Calculated properties

ScZrAl₂ intermetallic (No. 51) by DFT (r2SCAN) => molecular-field ordering temperature 113 K, θCW 113 K
zinc blende ZnSe (No. 216), point defect Eu_Zn, at the defect's most favorable μ limit by r2SCAN with HSE06 band edges (remark: further charges may be stable) => formation energy with the Fermi level at midgap 1.75 eV
SrCaAg₂P₂ (strontium calcium silver phosphide) (No. 164) by DFT (r2SCAN) (remark: without LO-TO splitting) => highest-frequency Γ mode without LO–TO splitting 252 cm-1
K₃In₂Br₅ (potassium indium bromide) (No. 139) by CAM-B3LYP => lowest optical phonon frequency at Γ (imaginary shown as negative) 18.19 cm-1
uranium nitride bromide (UNBr) (No. 166) by r2SCAN+D4 => interlayer slip barrier per unit area 0.97 meV/Å^2, energy barrier for interlayer sliding at the more resistant gap if two exist 0.97 meV/Å^2
LuPdGa intermetallic (No. 62) by DFT (r2SCAN) => C11 135 GPa, C12 75.8 GPa, C13 91.9 GPa, C22 193 GPa, C23 97.6 GPa, C33 170 GPa
CaYMg₂ intermetallic (No. 225) by DFT (r2SCAN) => dip position in the reflection spectrum 400 nm, reflectivity at the dip wavelength 40 %
C₄F₆ (No. 166), at 6 GPa by HSE06+D3 => lattice parameter along the a axis 6.990 Å, unit cell dimension c 7.541 Å, crystal density 2.530 g/cm3, mean nearest-neighbor separation 1.307 Å, shortest F–neighbor distance in the first coordination shell 1.338 Å, longest center-to-vertex distance in the F coordination polyhedron 1.338 Å
Ba2Bi2O5 (P21/c), Ni on Bi's site by hybrid DFT (HSE06) => ε(3+/0) − Ev 0.37 eV, Ec − ε(3+/0) 2.64 eV, ε(0/1-) − Ev 0.96 eV, Ec − ε(0/1-) 2.05 eV, ε(1-/2-) − Ev 2.75 eV, Ec − ε(1-/2-) 0.26 eV
RuCoAsO₆ (No. 163) by r2SCAN+U => C11 351 GPa, C12 157 GPa, C13 82.1 GPa, C33 180 GPa, C44 61.9 GPa, C15 -11.2 GPa
ZnCr₂O₄(111)/4H SiC(101̄0) heterostructure by r2SCAN+rVV10 with HSE06 band edges => valence band step from SiC to ZnCr₂O₄ -1.26 eV, conduction band step from SiC to ZnCr₂O₄ -0.148 eV
half-Heusler NiZrGe, conduction-band electrons by r2SCAN with spin–orbit coupling (remark: The undoped crystal's own electrons and holes change the coefficient by 10 μV/K or more up to 10¹⁸ per cm³ at 600 K and up to 10¹⁹ at 900 K, and the second set's often at heavier doping and lower temperature too. Those values hang on the gap, and on giving electrons and holes the same relaxation time. HSE06 gives these bands a gap of 0.82 eV) => Seebeck coefficient S at room temperature and doping concentration 1e+18 cm⁻³ -587 uV/K, Seebeck coefficient S at room temperature and doping concentration 1e+19 cm⁻³ -389 uV/K, Seebeck coefficient S at room temperature and doping concentration 1e+20 cm⁻³ -199 uV/K, Seebeck coefficient S at room temperature and doping concentration 1e+21 cm⁻³ -58 uV/K
O-terminated diamond(100) contacted by ScIn₃ by r2SCAN with HSE06 band edges (remark: this method failed its lab check) => electron injection barrier 4.09 eV, hole injection barrier 1.21 eV
Lu₂SnCl₂ (lutetium tin chloride) (No. 164), atomically thin sheet, 2-layer-thick film by r2SCAN+D3(BJ) => cleavage energy Ecl 0.25 J/m^2
Cd6Zn2Se5Te3 (P3m1), +1.5% shear strain between [0001] and [1-100] by DFT (r2SCAN) => E_strained − E_unstrained 0.279 meV per atom, shear stress τ 0.201 GPa
Mg4Pt2InGe (P-6m2) by DFT (r2SCAN) => average Bader volume of Mg 6.6 Å^3, average Bader volume of Pt 37.9 Å^3, average Bader volume of In 23.3 Å^3, average Bader volume of Ge 23.8 Å^3
HfO₂/HfIr interface by r2SCAN with HSE06 band edges (remark: a learned potential made the glass; doubtful) => hole injection barrier 4.075 eV
strontium gallium tantalate (Sr₂GaTaO₆) (No. 12) by DFT (r2SCAN) => average on-site IFC (Sr) 104 N/m, average on-site IFC (Ga) 265 N/m, average on-site IFC (Ta) 538 N/m, average on-site IFC (O) 203 N/m
La₆As₃Te₂Se (No. 12) by r2SCAN+rVV10 => principal component of the electric field gradient at the tellurium site 0.57 ×10²¹ V/m², Te quadrupolar asymmetry parameter ηQ 0.77, principal component of the electric field gradient at the selenium site -0.62 ×10²¹ V/m², Se quadrupolar asymmetry parameter ηQ 0.36
PtCoO₂(0001)/Y₆WO₁₂(101̄1) stack by r2SCAN+rVV10 => shortest interfacial contact distance 2.04 Å, interfacial dipole shift 3.30 eV
SrAl₂P₄O₁₄ (No. 2), at T = 300 K by DFT (r2SCAN) => lattice thermal conductivity κL in the a direction 4.8 W/(m K), b-axis lattice thermal conductivity 4.8 W/(m K), lattice thermal conductivity along [001] 2.9 W/(m K)
Pnma Ru2Si(010) on Fm-3m Cu(110), fit 4 by r2SCAN+rVV10 => separation work 3.48 J/m^2, shortest interfacial contact distance 2.24 Å, CPD 0.316 eV
Al₂In₂PAs₃ (No. 35), +1.5% biaxial strain parallel to (001) by hybrid DFT (HSE06) => lattice parameter along the a axis 8.349 Å, unit-cell parameter b 8.374 Å, unit cell dimension c 5.749 Å, crystal density 4.456 g/cm3, mean nearest-neighbor separation 2.483 Å, shortest In–neighbor distance in the first coordination shell 2.572 Å
C₁₅H₁₃AgN₈O₃ (No. 2) by r2SCAN+rVV10 => principal component of the electric field gradient at the silver site 11.0 ×10²¹ V/m², Ag quadrupolar asymmetry parameter ηQ 0.39
Pd₄Pt intermetallic (No. 166) by DFT (r2SCAN) => C11 299 GPa, C12 158 GPa, C13 147 GPa, C33 301 GPa, C44 49.3 GPa, C14 -20.8 GPa
antimony selenide (Sb₂Se₃) (No. 12) by r2SCAN with spin–orbit coupling (remark: The undoped crystal's own electrons and holes change the coefficient by 10 μV/K or more up to 10¹⁸ per cm³ at 600 K and up to 10¹⁹ at 900 K, and the second set's often at heavier doping and lower temperature too. Those values, of which some even have their sign reversed, hang on the gap, and on giving electrons and holes the same relaxation time. r2SCAN usually makes a gap too narrow. HSE06 gives these bands a gap of 0.75 eV) => intrinsic Seebeck coefficient along the direction of highest electrical conductivity at room temperature -336 uV/K, intrinsic Seebeck coefficient along the direction of highest electrical conductivity at 600 K -378 uV/K, intrinsic Seebeck coefficient along the direction of highest electrical conductivity at 900 K -332 uV/K, Seebeck coeff. (intrinsic, 2nd most conductive direction, 300 K) -627 uV/K, Seebeck coeff. (intrinsic, 2nd most conductive direction, 600 K) -257 uV/K
Rb₂AgPbCl₆ (rubidium silver lead chloride) (No. 14) by r2SCAN+rVV10 => volume per atom 28.9 Å^3/atom
Al₃GaAs₂PSb (No. 6) by hybrid DFT (HSE06) => crystal density 3.950 g/cm3, mean nearest-neighbor separation 2.450 Å, lattice parameter along the a axis 7.045 Å, unit-cell parameter b 4.068 Å, unit cell dimension c 7.051 Å, lattice parameter β (conventional cell) 109.4 deg
TaNb₂Ga intermetallic (No. 123) by DFT-PBEsol => Debye temperature from elastic wave velocities 363.2 K
Sr₃YGaN₄ (strontium yttrium gallium nitride) (No. 11), treated as non-magnetic by DFT (r2SCAN) => calculated energy gap 1.13 eV
HfCoGa intermetallic (No. 189) by DFT (r2SCAN) => Drude plasma energy ħΩ_p 2.60 eV, root mean square (RMS) electron velocity on the Fermi surface 2.60 ×10⁵ m/s, resistivity–mean free path product (ρλ) 21.2 ×10⁻¹⁶ Ω m², ωp,min 2.20 eV, maximum Drude plasma frequency 3.26 eV, ρλ product along the best axis 15.8 ×10⁻¹⁶ Ω m²
Ba4Ga6O12S (I-43m) by DFT (r2SCAN) => rms atomic displacement of barium per Cartesian direction at 298 K 0.108 Å, rms atomic displacement of gallium per Cartesian direction at 298 K 0.084 Å, rms atomic displacement of oxygen per Cartesian direction at 298 K 0.125 Å, rms atomic displacement of sulfur per Cartesian direction at 298 K 0.128 Å